DFT results

Crystal  Space group  Functional  Result
InLaGe2  P4/mmm, No. 123  r2SCAN  cell volume V (Z = 1) 94.12 Å³
carbon disulfide (CS2)  Pa-3, No. 205  MACE-MPA-0+D3(BJ) (machine-learned potential)  unit-cell volume (Z = 4) 329.6 Å³; volume per atom 27.46 Å³
C4H6N4O3Te2  P-1, No. 2  r2SCAN+D4  unit cell volume (Z = 2) 466.4 Å³
Ni2LiF5  P-1, No. 2  PBE  unit cell volume 179.0 Å³; number of atoms in the cell 16
La2Au3AgAl4  P-4m2  PBEsol  conventional cell volume (Z = 1) 204.1 Å³; volume per atom 20.41 Å³
MgGe2O3  C2/m  PBEsol  conventional cell volume (24 atoms) 345.4 Å³
Zn4Mg8Sr  I4/mmm, No. 139  r2SCAN  volume of the conventional unit cell (Z = 2) 539.5 Å³
IrYI  C2/m, No. 12  r2SCAN+rVV10  volume of the conventional unit cell 338.5 Å³; number of formula units Z 4